First-principles data

| Formula | Space group | Method | Result |
|---|---|---|---|
| V₁₁Ga | No. 71 | r2SCAN meta-GGA | shear modulus G 43.9 GPa; Young modulus 120 GPa; ν 0.36; D_calc 6.42 g/cm3; bulk modulus B 145 GPa; universal anisotropy index A^U 0.30 |
| neodymium diselenide | No. 129 | r2SCAN meta-GGA | shear modulus G 37.1 GPa; Young modulus 96.1 GPa; ν 0.29; D_calc 6.76 g/cm3; bulk modulus B 77.6 GPa; universal anisotropy index A^U 0.14 |
| CuCoO₂ delafossite | - | r²SCAN+U | shear modulus G 79.0 GPa; Young modulus 210 GPa; ν 0.33; D_calc 6.54 g/cm3; bulk modulus B 194 GPa; universal anisotropy index A^U 2.1 |
| BaSr₃SnS₅ | No. 1 | r²SCAN+rVV10 | shear modulus G 28 GPa; Young modulus 69 GPa |
| LiHoSe₂ | No. 166 | r2SCAN meta-GGA | shear modulus G 28.0 GPa; Young modulus 69.6 GPa; ν 0.24; D_calc 5.99 g/cm3; bulk modulus B 44.3 GPa; universal anisotropy index A^U 0.62 |
| Na₂PbBr₄ | No. 65 | r²SCAN+rVV10 | shear modulus G 9.6 GPa; Young modulus 24.1 GPa; ν 0.26; D_calc 4.49 g/cm3; bulk modulus B 16.4 GPa; universal anisotropy index A^U 0.30 |
| NdZn | No. 221 | r2SCAN meta-GGA | shear modulus G 29.4 GPa; Young modulus 75.1 GPa; ν 0.28; D_calc 7.05 g/cm3; bulk modulus B 56.6 GPa; universal anisotropy index A^U 0.58 |
| Ag₃TiSe₄ | No. 215 | r²SCAN+rVV10 | shear modulus G 5.5 GPa; Young modulus 15.2 GPa; ν 0.39; D_calc 4.91 g/cm3; bulk modulus B 24.0 GPa; universal anisotropy index A^U 5.3 |